Within r2SCAN meta-GGA, Sr₆YAl(BO₃)₆ [#148] is found to have a ΔH_f of -3.15 eV atom⁻¹. Within r²SCAN+rVV10, Mg₂ScZn [#139] is found to have a theoretical electronic band gap of 0.00 eV. A Ga_{Te} center in BiGaTeO₆ [#149] was studied in r²SCAN with HSE06 band edges, where its number of unpaired electrons (q = -2) equals 1 and its number of unpaired electrons (q = -3) equals 0.00. Within r2SCAN meta-GGA, Ca₂AlTaO₆ [#87] is found to have a DOS effective mass m_d* of the conduction band of 2.8 m_0, a conduction band effective density of states N_c at 300 K of 1.2e+20 cm^-3, a spacing of the two lowest CBs of 0.00 eV, a hole effective mass of 2.0 m_0, a hole DOS mass m_dh of 7.5 m_0 and a valence band effective density of states N_v at 300 K of 5.2e+20 cm^-3. Within r2SCAN meta-GGA, α-YSF [P4/nmm] (at 300 K) is found to have an ω at 50% κ_ph accumulation (100 nm grains) of 110 cm-1 and an ω at 90% κ_ph accumulation (100 nm grains) of 253 cm-1. Within r²SCAN+rVV10, CsPuSnI₆ [#149] is found to have a V/N of 50.0 A^3/atom. Within EAM (force field), MoPt5 [Cmmm] is found to have a B_0 of 246 GPa. Within r2SCAN meta-GGA, GdCu₂Ge₂ [#139] is found to have a resistivity × MFP, worst axis of 19.1 ×10⁻¹⁶ Ω m².